DFT results

According to GGA-PBEsol, LaPtAlSi2 (I4mm) has a lowest optical phonon at the zone centre (negative if imaginary) of 78.21 cm⁻¹, a resistivity from phonons at 300 K (in the basal plane) of 27.06 μΩ cm, a resistivity from phonons at 300 K (along c) of 44.75 μΩ cm, an electron-phonon coupling constant λ of 0.647 and an electrons' mean free path at 300 K of 5.953 nm.

According to r2SCAN meta-GGA, BaS2Sc2Se2 (Cccm) has a lowest optical phonon at the zone centre (negative if imaginary) of 12.55 cm⁻¹, a mean electronic relative permittivity of 4.868 and a long-wavelength refractive index (mean over directions) of 2.206.

At the r2SCAN meta-GGA level, Ta3W2Rh (P4/mmm) shows a unscreened plasma energy of free electrons of 4.55 eV, a least unscreened plasma energy over polarisations of 3.89 eV, a lowest plasmon of 23.21 eV, a plasmonic quality −ε1/ε2 at 633 nm of 0.11, a sunlight absorbed by an opaque piece of 36 % and a daylight through a 10 nm film of 15 %.

At the r2SCAN meta-GGA level, Li7Nb12O24 (P-1) shows an electrons per atom (filled shells, Nb 4d) of 3.2, a band centre from the Fermi level (filled shells, Nb 4d) of -3.76 eV, an electrons per atom (filled shells, O 2p) of 4.9 and a band centre from the Fermi level (filled shells, O 2p) of -4.92 eV.

At the HSE06 hybrid DFT level, Br5Ca2Cs3I2 (I4/mmm) shows a calculated least direct gap of 5.26 eV.

According to r2SCAN+rVV10 and r2SCAN, Ag2Ba3Te4 (C2/m) has an electron Frohlich coupling of 1.62, an electron polaron binding of 26 meV, an electron polaron mass of 0.74 m_e, a hole Frohlich coupling of 1.66, a hole polaron binding of 27 meV and a hole polaron mass of 0.79 m_e.

At the MACE-MPA-0 (machine-learned potential) level, TiWZn4 (F-43m) shows a volume of 14 Å³/atom.

At the r2SCAN+rVV10 level, H2IRbS (Pmma) shows an energy above hull of 34 meV/atom, a cohesive energy of 2.76 eV/atom, a density of 2.66 g/cm³ and a formation energy with spin-orbit coupling of -0.750 eV/atom.

According to r2SCAN + spin-orbit coupling, CuMn4S8 (F-43m) has an orbital moments (spins along a, Cu) of 0.011 μB.

According to GGA-PBEsol, WCo2Al3 (P4/mmm) (remark: without LO-TO splitting) has a highest zone-center phonon of 390 cm-1.

According to r2SCAN meta-GGA, Fe2Ni9Pd (P4/mmm) has a field gradient Vzz (Fe) of -0.78 ×10²¹ V/m², a field gradient's asymmetry (Fe) of 0.00, a field gradient Vzz (Pd) of -0.93 ×10²¹ V/m², a field gradient's asymmetry (Pd) of 0.00, a quadrupole coupling size (Pd) of 14.9 MHz and a highest NQR line (Pd) of 4.47 MHz.

At the PET-OMat-S (machine-learned potential) level, CrN5Ti3V (R3m) (remark: without LO-TO splitting) shows a highest zone-center phonon of 573 cm-1.

According to r2SCAN+rVV10, C6H18B3Cl6N3Si3 (R3c) has an electrons per atom (filled shells, B 2p) of 1.6, a band centre from the valence band top (filled shells, B 2p) of -3.53 eV, an electrons per atom (filled shells, C 2p) of 3.6, a band centre from the valence band top (filled shells, C 2p) of -3.09 eV, an electrons per atom (filled shells, Cl 3p) of 5.4 and a band centre from the valence band top (filled shells, Cl 3p) of -2.09 eV.

At the MS1 level, Cd4SSe2Te (R3m) shows a calculated band gap of 0.4 eV.

According to DFT-LDA, Na2IrO3 (C2/m) has a formation energy of -1.5 eV/atom.

According to r2SCAN+U, CrO6PdSb (P4_2nm) has a mean spins with what they induce (Cr) of 3 μB.

At the r2SCAN meta-GGA level, Ir2SiSnTa2 (Pm) shows an electrons per atom (filled shells, Ta 5d) of 3.8, a band centre from the valence band top (filled shells, Ta 5d) of -2.35 eV, an electrons per atom (filled shells, Ir 5d) of 7.9, a band centre from the valence band top (filled shells, Ir 5d) of -3.31 eV, an electrons per atom (filled shells, Sn 5s) of 1.3 and a band centre from the valence band top (filled shells, Sn 5s) of -7.98 eV.

According to r2SCAN+U+rVV10, Cs4Mn3Cl10 (I4/mmm) has a calculated least direct gap slope with log volume of -0.19 eV, a log moment slope with log volume of 0.09 and a hydrostatic bulk modulus of 30.2 GPa.

According to r2SCAN meta-GGA, the point defect V_Th^{0} in Th3P4-type Sb4Th3 (28-site supercell) has a mean outward shift of the defect site's first shell of neighbours of 0.009 Å and a largest shift of a host atom of 0.101 Å.

According to HSE06 hybrid DFT, CsLiSnBr4Cl2 (C2) has a mean distance from Cl to its 2 nearest neighbours of 2.504 Å and a mean distance from Br to its 2 nearest neighbours of 2.702 Å.

According to r2SCAN+rVV10, C4N10O2 (P2_12_12_1) has a depth of the self-trapped hole's level of 0.35 eV and a hole self-trapping energy of 0.133 eV.

At the HSE06 + spin-orbit coupling level, CB electrons in Cs2S3Si (C2/m) shows a highest power factor over relaxation time (300 K) of 5.9 ×10¹⁰ W/(m K² s), a highest power factor over relaxation time (600 K) of 12 ×10¹⁰ W/(m K² s) and a highest power factor over relaxation time (900 K) of 15 ×10¹⁰ W/(m K² s).

According to r2SCAN meta-GGA, LaO6SbTi (P312) has a largest shear thickness coupling k2 of 0.3 %, a largest clamped film e31f of 0.42 C/m² and a largest harvesting figure of 0.88 GPa.

At the r2SCAN+U level, GaMgO4Ti (P4_122) shows a volume of 11 Å³/atom.

According to r2SCAN meta-GGA, BeGa2O4 (I-42d) has a magnetic moment of 0.0 μB/atom.

At the r2SCAN meta-GGA level, Cu5Zn5Ga2 (R-3m) shows an interband ε2 (3 eV) of 16 and an interband ε2 (5 eV) of 5.1.

According to DFT-LDA, C9H5N (P-1) (remark: doubtful) has an electron effective mass of 2.04 m_e.

According to r2SCAN meta-GGA, Hf2Pt3 (Cmcm) has a unscreened plasma energy of free electrons of 4.29 eV, a least unscreened plasma energy over polarisations of 3.93 eV, a lowest plasmon of 12.66 eV, a sunlight absorbed by an opaque piece of 51 %, a daylight through a 10 nm film of 40 % and a width of hyperbolic range of 0.00 eV.

According to r2SCANh, AlO4V (P2/c) has a calculated band gap of 2.6 eV.

At the r2SCAN meta-GGA level, Al3Ni2RhZr3 (P-62m) shows an electrons per atom (filled shells, Al 3p) of 2.3 and a band centre from the Fermi level (filled shells, Al 3p) of -2.86 eV.

At the r2SCAN + spin-orbit coupling level, LiAg2PO4 (I-4) shows a valence spin splitting of 23 meV and a conduction spin splitting of 0.00 meV.

At the r2SCAN+rVV10 level, EuSe4Y2 (Pnma) shows a bulk modulus of 55 GPa.